First-principles data

| Formula | Symmetry | Functional | Remark | Formation enthalpy [eV atom⁻¹] |
|---|---|---|---|---|
| Sc6Ni2In | Immm | r2SCAN | - | -0.39 |
| HfIn | P4/mmm | r2SCAN | - | -0.26 |
| Mg2Si2AsP3 | C2 | r2SCAN | - | -0.50 |
| Na2CdGeSe3Te | Cm | optB88-vdW | doubtful: it includes the strain energy of another functional's geometry | -0.65 |
| Y6O | Pnma | r2SCAN | - | -0.86 |
| K3Na2TlF9 | P-3m1 | r2SCAN | - | -2.51 |
| AlBSe3 | Cc | r2SCAN+D4 | - | -0.50 |
| CaFe4Al8 | I4/mmm | r2SCAN | - | -0.30 |